Calculated properties

PBEsol run on Pt6CdAl [P4/mmm, No. 123] finished: volume = 15 Å³ per atom